{"formula": "rhombohedral In3Te8TiY3", "sg": "R-3m", "xc": "r2SCAN+rVV10", "square root of the per-axis mean-square displacement (MSD) of Y at 298 K [angstrom]": 0.105, "square root of the per-axis mean-square displacement (MSD) of In at 298 K [angstrom]": 0.143, "square root of the per-axis mean-square displacement (MSD) of Ti at 298 K [angstrom]": 0.113, "square root of the per-axis mean-square displacement (MSD) of Te at 298 K [angstrom]": 0.107}
{"formula": "rhombohedral CaI8Rb6", "sg": "R-3", "xc": "r2SCAN+rVV10", "square root of the per-axis mean-square displacement (MSD) of Rb at 298 K [angstrom]": 0.189, "square root of the per-axis mean-square displacement (MSD) of Ca at 298 K [angstrom]": 0.160, "square root of the per-axis mean-square displacement (MSD) of I at 298 K [angstrom]": 0.183}
{"formula": "rhombohedral IrK2O7Sm2", "sg": "R-3c", "xc": "r2SCAN", "square root of the per-axis mean-square displacement (MSD) of K at 298 K [angstrom]": 0.112, "square root of the per-axis mean-square displacement (MSD) of Sm at 298 K [angstrom]": 0.076, "square root of the per-axis mean-square displacement (MSD) of Ir at 298 K [angstrom]": 0.065, "square root of the per-axis mean-square displacement (MSD) of O at 298 K [angstrom]": 0.098}
{"formula": "tetragonal zinc germanium arsenide", "sg": "P-4m2", "xc": "r2SCAN", "square root of the per-axis mean-square displacement (MSD) of Zn at 298 K [angstrom]": 0.103, "square root of the per-axis mean-square displacement (MSD) of Ge at 298 K [angstrom]": 0.087, "square root of the per-axis mean-square displacement (MSD) of As at 298 K [angstrom]": 0.088}
{"formula": "cubic La2O3", "sg": "Ia-3", "xc": "r2SCAN", "square root of the per-axis mean-square displacement (MSD) of La at 298 K [angstrom]": 0.070, "square root of the per-axis mean-square displacement (MSD) of O at 298 K [angstrom]": 0.088}
{"formula": "tetragonal As4GeHg2Si", "sg": "I-4", "xc": "r2SCAN+rVV10", "square root of the per-axis mean-square displacement (MSD) of Hg at 298 K [angstrom]": 0.164, "square root of the per-axis mean-square displacement (MSD) of Ge at 298 K [angstrom]": 0.099, "square root of the per-axis mean-square displacement (MSD) of Si at 298 K [angstrom]": 0.097, "square root of the per-axis mean-square displacement (MSD) of As at 298 K [angstrom]": 0.112}
{"formula": "monoclinic K4Na2O6Te", "sg": "P2_1/c", "xc": "r2SCAN", "square root of the per-axis mean-square displacement (MSD) of K at 298 K [angstrom]": 0.126, "square root of the per-axis mean-square displacement (MSD) of Na at 298 K [angstrom]": 0.137, "square root of the per-axis mean-square displacement (MSD) of Te at 298 K [angstrom]": 0.072, "square root of the per-axis mean-square displacement (MSD) of O at 298 K [angstrom]": 0.102}
{"formula": "orthorhombic LiO4PRb2", "sg": "Cmc2_1", "xc": "r2SCAN", "square root of the per-axis mean-square displacement (MSD) of Rb at 298 K [angstrom]": 0.132, "square root of the per-axis mean-square displacement (MSD) of Li at 298 K [angstrom]": 0.122, "square root of the per-axis mean-square displacement (MSD) of P at 298 K [angstrom]": 0.101, "square root of the per-axis mean-square displacement (MSD) of O at 298 K [angstrom]": 0.128}